Simulation summary

As₂Ni₆P (P6̄, #174) was studied in SevenNet-l3i5 (machine-learned potential), where its cell volume (9 atoms) equals 109.4 Å³ and its volume per atom equals 12.15 Å³. Within PBEsol, α-zirconium is found to have a cell volume (2 atoms) of 44.77 Å³. BaCu2P2 (I4/mmm) was studied in r2SCAN, where its cell volume equals 192.5 Å³ and its number of atoms in the cell equals 10. InTe₂ (P3̄m1, #164) was studied in rVV10, where its cell volume (3 atoms) equals 95.84 Å³ and its volume per atom equals 31.95 Å³.